First-principles data

sodium copper tantalum sulfide Na₂CuTaS₄ (space group I4̄2m, #121) / DFT-HSE06 / calculated Eg (direct): 2.794 eV